First-principles data

r²SCAN gives Nd5Ni6In11 in Cmmm a mean Bader charge (Nd) of 1.42 e, a mean Bader charge (Ni) of -0.71 e and a mean Bader charge (In) of -0.26 e.
r²SCAN gives monoclinic Cr2Y2O7 in No. 12 a Neel temperature of 16 K, a mean field temperature of 235 K and a Curie Weiss temperature of -192 K.
r²SCAN predicts that orthorhombic CuPrGe2 in No. 63 has a mean Bader charge (Pr) of 1.52 e, a mean Bader charge (Cu) of -0.29 e and a mean Bader charge (Ge) of -0.61 e.
r2SCAN with HSE06 band edges predicts that a Cr-on-Sc substitution (Cr_Sc) in triclinic ScAu3O6 in No. 2 has a transition level above valence band (+1/0) of 0.90 eV and a transition level below conduction band (+1/0) of 1.64 eV.
r2SCAN+U gives tapiolite-(Mn) (Ta2MnO6) a largest atomic moment of 4.20 μB, a magnetisation of 0.00 T and a lead of parallel spins over the best other order of -5 meV per magnetic atom.
r²SCAN gives monoclinic KUO11N3 in No. 15 an elastic constant (C44) of 4.3 GPa, an elastic constant (C55) of 7.5 GPa, an elastic constant (C66) of 3.9 GPa, an elastic constant (C15) of -5.6 GPa, an elastic constant (C25) of -1.5 GPa and an elastic constant (C35) of 2.1 GPa.
r²SCAN predicts that monoclinic CuTm2B4O10 in No. 14 (600 K) has a lattice thermal conductivity of 4.3 W/(m K), an isotopically pure lattice thermal conductivity of 4.4 W/(m K), a lattice thermal conductivity in 100 nm grains of 3.4 W/(m K), a lattice thermal diffusivity of 1.1 mm²/s, an isochoric heat capacity of 3.95 MJ/(m³ K) and a heat capacity weighted anharmonic linewidth percent of frequency of 2.6.
r²SCAN predicts that tetragonal RhMg3Sc4 in No. 123 has a width of hyperbolic range of 0.00 eV and a mean interband ε2 from 800 to 2500 nm of 29.
r²SCAN predicts that a random alloy of Nb0.5Ta0.5C in Fm-3m has a volume of 11 Å³/atom.
r2SCANh predicts that rhombohedral TeSe2 in No. 166 (+1.5% uniaxial deformation along [1-100], cell otherwise fixed) (remark: doubtful) has a calculated smallest direct gap of 0.529 eV.
r2SCAN+rVV10 gives Cs2HgZn2Br6 in P-1 a quadrupole coupling size (Zn) of 15.2 MHz and a highest NQR line (Zn) of 4.15 MHz.
r²SCAN gives PdCuAu2 in P4/mmm a resistivity times mean free path along worst axis of 10.8 ×10⁻¹⁶ Ω m².